Simulation summary

| formula | space group | system | method | remark | result |
|---|---|---|---|---|---|
| trigonal HfTi2C3 | P-3m1, trigonal | - | PET-MAD-S 1.6 (machine-learned potential) | - | minimum optical phonon frequency ω_min at the Γ point (imaginary modes negative) 117.5 1/cm |
| orthorhombic TaNb2Mo2Si10 | Fmmm, orthorhombic | - | MACE-MPA-0 (machine-learned potential) | - | minimum optical phonon frequency ω_min at the Γ point (imaginary modes negative) 96.29 1/cm |
| TiMg | P4/nmm | - | DFT (PBEsol) | - | minimum optical phonon frequency ω_min at the Γ point (imaginary modes negative) 129.1 1/cm |
| monoclinic Ag2P2O7 | C2/m, monoclinic | [001], [010] shear strain component = +2.25% | DFT (r2SCAN) | - | minimum optical phonon frequency ω_min at the Γ point (imaginary modes negative) 57.43 1/cm |
| rhombohedral MgCd2Sn2Se5 | R3m, rhombohedral | - | DFT (r2SCAN) | - | minimum optical phonon frequency ω_min at the Γ point (imaginary modes negative) 39.28 1/cm |
| trigonal In5GaP4Sb2 | P3m1, trigonal | - | DFT (r2SCAN) | - | minimum optical phonon frequency ω_min at the Γ point (imaginary modes negative) 26.17 1/cm; orientation-averaged phonon thermal conductivity at 300 K 9.109 W/m-K; lattice thermal conductivity perpendicular to the c axis at 300 K 10.58 W/m-K; isotopically pure lattice thermal conductivity κ_pure at 300 K, averaged over x, y and z 9.153 W/m-K |
| orthorhombic Sr2CdSb2 | Cmc2_1, orthorhombic | uniaxially strained by +0.5% along [001] | hybrid DFT (HSE06) | - | minimum optical phonon frequency ω_min at the Γ point (imaginary modes negative) 52.13 1/cm |
| trigonal Mn2SeTe | P3m1, trigonal | - | HISS | not the ground state | minimum optical phonon frequency ω_min at the Γ point (imaginary modes negative) 43.79 1/cm |
| trigonal Ga5In3N8 | P3m1, trigonal | - | MACE-MPA-0 (machine-learned potential) | - | minimum optical phonon frequency ω_min at the Γ point (imaginary modes negative) 39.78 1/cm |
| trigonal BaLaZn2Ge2 | P-3m1, trigonal | - | SevenNet-l3i5 (machine-learned potential) | - | minimum optical phonon frequency ω_min at the Γ point (imaginary modes negative) 55.25 1/cm |
| rhombohedral ZnSc4As4S | R3m, rhombohedral | - | DFT (r2SCAN) | - | minimum optical phonon frequency ω_min at the Γ point (imaginary modes negative) 21.02 1/cm |
| tetragonal Lu2NBi | P4/nmm, tetragonal | - | MACE-MPA-0 (machine-learned potential) | - | minimum optical phonon frequency ω_min at the Γ point (imaginary modes negative) 43.49 1/cm |
| rhombohedral LaH2Br | R-3m, rhombohedral | - | PET-MAD-S 1.6+D3(BJ) (machine-learned potential) | - | minimum optical phonon frequency ω_min at the Γ point (imaginary modes negative) 42.21 1/cm |
| tetragonal GaAs | P4_2/mnm, tetragonal | - | hybrid DFT (HSE06) | - | minimum optical phonon frequency ω_min at the Γ point (imaginary modes negative) 25.61 1/cm |
| GeSn2C3 | P3m1 | - | DFT (r2SCAN) | - | minimum optical phonon frequency ω_min at the Γ point (imaginary modes negative) 62.34 1/cm; relative permittivity εr (electronic contribution, averaged over directions) 8.839; orientationally averaged refractive index in the long-wavelength limit 2.973 |
| cubic ZrIrZnIn | F-43m, cubic | uniaxially strained by +1% along [110] | hybrid DFT (HSE06) | - | minimum optical phonon frequency ω_min at the Γ point (imaginary modes negative) 97.95 1/cm |